compound, symmetry, system, theory, remark, result
Sr2RhIr3Sn4, P-4m2, -, DFT-r2SCAN, -, V/N 22 Å^3/atom
silver diphosphide, "P2_1/c, monoclinic", "(10-1) slab, P-terminated, with P and Ag beneath, from the bulk band edges", DFT-r2SCAN, -, surface IP 5.3 eV
WSTe, "Pmma, orthorhombic", "two-dimensional crystal, 2 layers thick", DFT-r2SCAN, -, surface IP 5.0 eV
hexagonal Sb2Te, -, "I_Te defect (6-fold site), substituted fraction x = 1/12", rVV10, -, average DOS within approximately ±0.4 eV of the Fermi level 0.357 states/eV per atom
GaAlTe3, "Cc, monoclinic", v_Ga defect, r2SCAN+rVV10 with HSE06 band edges, -, number of unpaired electrons per defect of charge +1 0.00; number of unpaired electrons per defect of charge 0 1; number of unpaired electrons per defect of charge -1 0.00; number of unpaired electrons per defect of charge -2 1; number of unpaired electrons per defect of charge -3 0.00
KScH2As2O8, "C2/c, monoclinic", free holes, HSE06 + SOC, "The holes are so heavy that they may hop rather than move in bands, which the calculation assumes", (S²σ/τ)_max at T = 300 K 4.3 ×10¹⁰ W/(m K² s); (S²σ/τ)_max at T = 600 K 6.4 ×10¹⁰ W/(m K² s); (S²σ/τ)_max at T = 900 K 7.4 ×10¹⁰ W/(m K² s)
La2O2(O2), "C2/m, monoclinic", -, DFT-r2SCAN, -, zz component of the La electric-field-gradient tensor in its principal axis system 5.32 ×10²¹ V/m²; La quadrupolar asymmetry parameter ηQ 0.18; modulus of the lanthanum nuclear quadrupole coupling e²Qq/h 26.5 MHz; highest ν_NQR(La) 5.66 MHz
P63/mmc Os(0001) on Pnma GeSe(100), -, -, r2SCAN+rVV10, -, minimum atom–atom distance between film and substrate 2.46 Å; interface dipole barrier 1.34 eV
AcBiAs2, Pm, -, r2SCAN+rVV10, -, minimum bismuth–arsenic bond distance d_min 2.80 Å; minimum actinium–arsenic bond distance d_min 3.12 Å
LaYAl2, "P4/mmm, tetragonal", -, DFT-PBEsol, -, calculated band gap 0.0 eV
"hexagonal carbon (0001) grown on rhombohedral indium fluoride (01-12), lattice match 2", -, -, r2SCAN+rVV10, -, minimum atom–atom distance between film and substrate 2.79 Å; interface dipole barrier -0.583 eV
SnMo2S5Se, "Cm, monoclinic", -1% equibiaxial strain in (001), rVV10, -, min. optical phonon freq. at Γ (imag. as negative) 73.57 cm-1
Ca2MgGeN, "P4/mmm, tetragonal", -, DFT-r2SCAN, -, "ħω_p 3.26 eV; vF,rms 4.82 ×10⁵ m/s; ρ0λ product 24.4 ×10⁻¹⁶ Ω m²; lowest plasma frequency ωp 2.18 eV; maximum plasma energy ħω_p 4.73 eV; resistivity scaling figure of merit ρλ for the best axis 12.7 ×10⁻¹⁶ Ω m²"
Ba2RhAs, "Amm2, orthorhombic", -, r2SCAN+rVV10, -, imaginary part of the interband dielectric function at 3 eV 8.3; imaginary part of the interband dielectric function at 5 eV 6.1
LiBaGaAs2, "C2/m, monoclinic", -, r2SCAN shifted to the HSE06 gap, -, static refractive index n(0) 3.26; electronic contribution to the dielectric constant 10.6; n(589 nm) 3.62; birefringence Δn at long wavelengths 0.234; Δn at 589 nm 0.281; lowest photon energy with direct absorption coefficient α_dir ≥ 1 μm⁻¹ 1.00 eV
As2Se2S, "R-3m, rhombohedral", -, r2SCAN + SOC, "The undoped crystal's own electrons and holes change the coefficient by 10 μV/K or more up to 10¹⁸ per cm³ at 600 K and up to 10¹⁹ at 900 K, and the second set's often at heavier doping and lower temperature too. Those values hang on the gap, and on giving electrons and holes the same relaxation time. r2SCAN usually makes a gap too narrow. HSE06 gives these bands a gap of 0.80 eV", intrinsic Seebeck coefficient along the a axis at 300 K -479 μV K⁻¹; intrinsic Seebeck coefficient along the a axis at 600 K -184 μV K⁻¹; intrinsic Seebeck coefficient along the a axis at 900 K -116 μV K⁻¹; Seebeck coefficient Sc of the undoped material at 300 K 377 μV K⁻¹; Seebeck coefficient Sc of the undoped material at 600 K 310 μV K⁻¹; Seebeck coefficient Sc of the undoped material at 900 K 220 μV K⁻¹